Calculated properties

crystal, symmetry, functional, volume of the unit cell (9 atoms) [Å³]
TeSe2, P-3, r2SCAN+rVV10, 249.6